Simulation summary

Sr5Bi2Te2S6 [P-3m1] by HSE06 + spin-orbit coupling -> undoped Seebeck coefficient at 300 K in the density-of-states scattering model -887 μV K⁻¹, undoped Seebeck coefficient at 600 K in the density-of-states scattering model -499 μV K⁻¹, undoped Seebeck coefficient at 900 K in the density-of-states scattering model -345 μV K⁻¹
Li2ZrN2 [P-3m1] by r2SCAN -> elastic shear modulus 122 GPa, E 285 GPa
Rb3Bi(PO4)2 [P-3m1] by r²SCAN + spin-orbit coupling -> valence-band spin splitting 0.00 meV, α (VB spin splitting) 0.00 eV Å, conduction-band spin splitting 0.00 meV, linear spin-splitting coefficient of the conduction band 0.00 eV Å
BiSe₂ [#12] by r²SCAN+rVV10 -> √⟨u²⟩ per Cartesian component for Bi at 0 K 0.039 Å, √⟨u²⟩ per Cartesian component for Se at 0 K 0.046 Å
Ni₅SZn [#123] by r2SCAN -> real part ε_1 of the complex permittivity for 633 nm light -9.2, imaginary part of the dielectric function at 633 nm 20
NbSe₄Te [#15] by r²SCAN+rVV10 -> N(E_F) 0.39 per eV per atom
P3121 Te(10-10) on F-43m VFeSb(100) by r²SCAN+rVV10 -> W_sep 1.95 J/m², closest atomic contact across the interface 2.57 Å, interface dipole Δ 0.90 eV
chalcopyrite-ordered In₀.₅Ga₀.₅As, Ni-for-Ga substitution by r²SCAN+rVV10 with HSE06 band edges -> FWHM at 300 K of the luminescence from electron capture by a centre of charge 0 0.22 eV